DFT results

| Formula | Space group | Functional | Result |
|---|---|---|---|
| orthorhombic perovskite barium titanium oxide | - | PET-MAD-S 1.6 (machine-learned potential) | unit cell volume 130.2 Å³; number of atoms in the cell 10 |
| tetragonal HfZrAg | P4/nmm, tetragonal | HSE03 | unit cell volume 126.6 Å³; number of formula units Z 2 |
| GeV2O7 | P-421m | r²SCAN+rVV10 | unit cell volume (Z = 2) 281.0 Å³; volume per atom 14.05 Å³ |
| Si | P6122 | DFT (r2SCAN) | unit cell volume 131.2 Å³; number of atoms in the cell 6 |